First-principles data

Q: What does r²SCAN give for a (110)-oriented Nb5Pd4Au surface [P4/mmm] (slab thickness = 7.9 Å)?
A: The DOS within ~0.2 eV of EF is 0.941 states/eV per atom.

Task: estimate the HSE result for Ti2AuAl [I4/mmm] (at the lattice parameters of Hf2AuAl).
Answer: DOS within ~0.2 eV of EF 0.476 states/eV per atom, DOS spin polarization near EF 15.13 % and max. atomic spin moment ms 0.833 μ_B

Task: estimate the N12 result for Cu3S2Se [R3m].
Answer: DOS within ~0.2 eV of EF 0.810 states/eV per atom, Voigt–Reuss–Hill shear modulus 14.73 GPa, VRH Young's modulus 41.74 GPa, C11 94.86 GPa, C12 73.34 GPa and C13 71.29 GPa

Q: What does r²SCAN+SOC give for LaAuGa6 [P4/mmm] (at p = 10 GPa)?
A: The DOS within ~0.2 eV of EF is 0.236 states/eV per atom.

Task: estimate the GGA-PBEsol result for LiCaRuGa3 [R3m] (-1.5% biaxial strain in the (0001) plane).
Answer: DOS within ~0.2 eV of EF 0.601 states/eV per atom and mean in-plane stress σ∥ (positive = tensile) -2.327 GPa

Task: estimate the HSE result for Cu2AgSn2 [P-3m1] (remark: doubtful).
Answer: DOS within ~0.2 eV of EF 0.334 states/eV per atom

Task: estimate the vdW-DF-C09 result for Ir3Si [I4/mcm] (+3% isotropic strain within the (001) plane).
Answer: DOS within ~0.2 eV of EF 0.803 states/eV per atom

Task: estimate the optB88-vdW result for Ni7Ge [Fm-3m] (+2.4% isotropic strain within the (001) plane).
Answer: DOS within ~0.2 eV of EF 1.347 states/eV per atom, DOS spin polarization near EF -60.51 % and max. atomic spin moment ms 0.516 μ_B